With r2SCAN+rVV10, we obtain for Ag2ZrTe3 (C2/m) a mean Bader charge on silver atoms of 0.05 e, a mean Bader charge on zirconium atoms of 1.75 e and a mean Bader charge on tellurium atoms of -0.62 e.
Calculations on Rb2K2PuO6 (C2/m) with r2SCAN yield a VB1–VB2 splitting of 0.00 eV.
With r2SCAN, we obtain for TiNbInC (P-6m2) a formation energy from the elements of -0.7 eV/atom.
With r2SCAN, we obtain for Pd5AlSn (P4/mmm) a L* value of 81, an a* value of 1, a CIELAB yellow-blue coordinate b* of 3 and a chroma in the CIE L*a*b* colour space of 4.